DFT results

Crystal & Space group & Method & Result \\
\hline
Pt$_8$Al$_2$Si & C2/m, no. 12 & r2SCAN & conventional cell volume 333.3 Å³; number of formula units Z 2 \\
CdZnSi2O6 & R3 & PBEsol & conventional cell volume (hexagonal axes) 293.6 Å³; number of atoms in the cell 30; volume per atom 9.787 Å³ \\